Computed values

Q: What does r²SCAN+SOC give for Sc4CPb2 (I4/mmm)?
A: The unit cell volume is 300.6 Å³ and the number of formula units Z is 2.

Q: What does PBE+U give for CaCoF5 (C2/c)?
A: The unit cell volume is 408.8 Å³ and the number of atoms in the cell is 28.

Q: What does r2SCAN meta-GGA give for Na2TlBO3 (Pmmn)?
A: The unit cell volume (Z = 2) is 189.6 Å³.

Task: estimate the r²SCAN-L result for C14 HfAl2.
Answer: unit cell volume 203.3 Å³ and number of atoms in the cell 12

Task: estimate the GGA-PBE result for Y3Si2F (P-4m2).
Answer: unit cell volume 141.4 Å³ and number of formula units Z 1

Q: What does r²SCAN+U give for Li2FeVO4 (I-4m2)?
A: The unit cell volume is 141.1 Å³ and the number of formula units Z is 2.

Q: What does GGA-PBEsol give for Mn3Ga2Si4 (Cmcm)?
A: The unit cell volume (36 atoms) is 451.4 Å³.

Q: What does r2SCAN meta-GGA give for strontium dioxide (C2/c)?
A: The unit cell volume (Z = 4) is 175.2 Å³.

Task: estimate the r2SCAN meta-GGA result for Y2Mn17C2 (P1).
Answer: unit cell volume 307.4 Å³ and number of atoms in the cell 21

Q: What does mBEEF give for TiAlCo2 (P4/mmm)?
A: The unit cell volume (4 atoms) is 48.78 Å³ and the volume per atom is 12.20 Å³.

Task: estimate the r²SCAN+rVV10 result for RhH2 (Fm-3m).
Answer: unit cell volume (12 atoms) 80.40 Å³

Task: estimate the r2SCAN meta-GGA result for Ti2V2Si4As3P (I4mm).
Answer: unit cell volume 353.2 Å³ and number of formula units Z 2

Task: estimate the r2SCAN meta-GGA result for LaPd2Ga3 (P6/mmm).
Answer: unit cell volume 110.0 Å³ and number of atoms in the cell 6

Task: estimate the DFT-LDA result for AlInN2 (Pmn21).
Answer: unit cell volume 99.24 Å³ and number of atoms in the cell 8

Task: estimate the r²SCAN+rVV10 result for Cs4MgP2 (R-3m).
Answer: unit cell volume (hexagonal axes, Z = 3) 943.5 Å³ and volume per atom 44.93 Å³

Task: estimate the HSE06 hybrid DFT result for BeTi(AsO4)2 (I-4).
Answer: unit cell volume 781.4 Å³ and number of formula units Z 4

Q: What does GGA-PBEsol give for Al2In4PAs5 (P1)?
A: The unit cell volume is 309.4 Å³, the number of atoms in the cell is 12 and the volume per atom is 25.78 Å³.

Task: estimate the GGA-PBEsol result for CrBO3 (R-3c).
Answer: unit cell volume (hexagonal axes, Z = 6) 255.7 Å³

Q: What does MACE-MPA-0 (machine-learned potential) give for Ru2Pt2CuAgAl12 (I4mm)?
A: The unit cell volume (Z = 2) is 630.9 Å³.

Task: estimate the r2SCAN meta-GGA result for Sc2FePt3Si4 (P-4m2).
Answer: unit cell volume 157.9 Å³ and number of formula units Z 1

Q: What does HSE06 hybrid DFT give for ScMnRh2 (P4/mmm)?
A: The unit cell volume (Z = 1) is 61.45 Å³.

Task: estimate the DFT-LDA result for Pb3SO6 (Cmcm).
Answer: unit cell volume (40 atoms) 685.9 Å³ and volume per atom 17.15 Å³

Q: What does GGA-PBEsol give for InGaAl3Sb5 (Imm2)?
A: The unit cell volume is 603.8 Å³ and the number of formula units Z is 2.

Q: What does r2SCAN meta-GGA give for Mg11Zn4VS16 (I4/mmm)?
A: The unit cell volume is 1100 Å³ and the number of atoms in the cell is 64.